r²SCAN gives TiFe<sub>4</sub>Pt (F-43m) a ΔE<sub>hull</sub> of 84 meV/atom, an atomization energy per atom of 5.09 eV per atom, a DOS(E<sub>F</sub>) of 0.95 per eV per atom, a Sommerfeld parameter γ from the bare DOS at E<sub>F</sub> of 13.44 mJ/(mol K²), a density ρ of 9.92 g/cc and a formation energy with SOC of -0.250 eV per atom.
r²SCAN predicts that YZr3Zn8 (P3m1) has a ΔE<sub>hull</sub> of 57 meV/atom, an atomization energy per atom of 3.08 eV per atom, a DOS(E<sub>F</sub>) of 0.51 per eV per atom, a Sommerfeld parameter γ from the bare DOS at E<sub>F</sub> of 14.5 mJ/(mol K²) and a density ρ of 7.13 g/cc.
r2SCAN+rVV10 gives Ba<sub>2</sub>Pd<sub>2</sub>Bi (Immm) a ΔE<sub>hull</sub> of 78 meV/atom, an atomization energy per atom of 3.95 eV per atom, a DOS(E<sub>F</sub>) of 0.46 per eV per atom, a Sommerfeld parameter γ from the bare DOS at E<sub>F</sub> of 5.45 mJ/(mol K²), a density ρ of 8.20 g/cc and a formation energy with SOC of -0.760 eV per atom.
r²SCAN predicts that SrZn<sub>13</sub> (Fm-3c) has a ΔE<sub>hull</sub> of 2 meV/atom, an atomization energy per atom of 1.71 eV per atom, a DOS(E<sub>F</sub>) of 0.15 per eV per atom, a Sommerfeld parameter γ from the bare DOS at E<sub>F</sub> of 4.9 mJ/(mol K²) and a density ρ of 7.04 g/cc.